Task: estimate the r2SCAN meta-GGA result for Rb2Al2Sb2O7 (P-3m1).
Answer: Bader volume averaged over Rb sites 25.1 Å3, Bader volume averaged over Al sites 3.6 Å3, Bader volume averaged over Sb sites 25.6 Å3 and Bader volume averaged over O sites 18.0 Å3